First-principles data

DFT-r2SCAN predicts that a (100) slab of Sr2IrO5 [Pnma, No. 62] (terminated by SrO2 (out of SrIrO2) over O, Ir (out of SrIrO2) and O) has an E_SS − E_V (filled surface states) of 0.60 eV and an average surface stress (f_xx + f_yy)/2 (positive in tension) of 0.4 N/m.